Computed values

Compound & Space group & Theory & Remark & Result \\
\hline
Sr2TaNbO6 & Fm-3m, #225 & DFT-r2SCAN & - & unit cell volume 526.0 Å³; number of formula units Z 4; volume per atom 13.15 Å³ \\
NaHS & P4/nmm & BEEF-vdW & doubtful: it relaxed to a cell whose proportions differ from the given one's by over 8% & unit cell volume 134.0 Å³; number of atoms in the cell 6; volume per atom 22.33 Å³ \\
molybdenum phosphide & P-6m2, #187 & WC & - & unit cell volume 28.65 Å³; number of atoms in the cell 2; volume per atom 14.32 Å³ \\
MoNi3 & P6_3/mmc, #194 & DFT-r2SCAN & - & unit cell volume 92.66 Å³; number of formula units Z 2; volume per atom 11.58 Å³ \\
BaCu2S2 & I4_1/amd, #141 & PET-OMAD-S (machine-learned potential) & - & unit cell volume (Z = 4) 482.6 Å³ \\
Pt2HgSn4 & R-3m & DFT-r2SCAN & - & unit cell volume (hexagonal axes) 491.6 Å³; number of atoms in the cell 21 \\
ZnGa6Sn & P-1, #2 & DFT-r2SCAN & - & unit cell volume (Z = 1) 154.0 Å³ \\
KAu2AsP2 & C2/c & r2SCAN+rVV10 & - & unit cell volume (24 atoms) 535.2 Å³ \\
CaCdNH & P6_3mc, #186 & SevenNet-0 (machine-learned potential) & - & unit cell volume (Z = 2) 124.9 Å³; volume per atom 15.62 Å³ \\
NaHfOBr3 & Cmmm & DFT-r2SCAN & - & unit cell volume (Z = 4) 649.7 Å³; volume per atom 27.07 Å³ \\
Hf2VRh & Cmmm, #65 & MACE-MPA-0 (machine-learned potential) & - & unit cell volume (16 atoms) 281.6 Å³ \\
Tl4H2SeSBr2 & Pm & DFT (LDA) & - & unit cell volume (Z = 1) 245.3 Å³ \\
Cs4Zn2SnSi & Amm2, #38 & DFT-HSE06 & - & unit cell volume 671.1 Å³; number of formula units Z 2 \\
EuPtBi & P63mc & DFT-r2SCAN & - & unit cell volume (6 atoms) 153.2 Å³ \\
Na3Bi2O6 & P2/c, #13 & r2SCANh & - & unit cell volume (44 atoms) 634.0 Å³ \\
hafnium oxide & P3_121, #152 & MACE-MPA-0 (machine-learned potential) & - & unit cell volume 227.4 Å³; number of atoms in the cell 9 \\